compound & space group & functional & volume of the conventional unit cell [Å³] & number of atoms in the cell \\
\hline
monoclinic S2 Se4 Sn3 & C2/m & PBE+D3(BJ) & 440.9 & 18 \\
trigonal ordered In0.25Al0.75N & P3m1 & PET-OMat-S (machine-learned potential) & 95.17 & 8 \\